VRh$_8$Pt$_2$ (P$\bar{1}$); r2SCAN; volume of the unit cell (11 atoms) 153.0 Å³
α-manganese(II) molybdate; r2SCAN+U+rVV10; unit-cell volume (48 atoms) 681.1 Å³; volume per atom 14.19 Å³
Ag$_3$AsO$_3$ (R3c); SevenNet-0 (machine-learned potential); volume of the conventional unit cell (hexagonal axes) 610.1 Å³; number of atoms in the cell 42
InAlBi$_2$ (I$\bar{4}$2d); r2SCAN+rVV10; conventional cell volume 554.9 Å³; number of formula units Z 4
BeMgCd$_2$Se$_4$ (P$\bar{4}$2m); r2SCAN; volume of the conventional unit cell (Z = 1) 199.0 Å³
ilmenite-type LiTaO3 (R-3); r2SCAN; unit-cell volume (hexagonal axes) 335.7 Å³; number of formula units Z 6
Sn$_2$GePb$_5$ (Cmm2); r2SCAN+SOC; unit cell volume 604.2 Å³; number of formula units Z 2
MoTa$_2$W$_3$ (P$\bar{3}$m1); r2SCAN; volume of the unit cell 98.52 Å³; number of formula units Z 1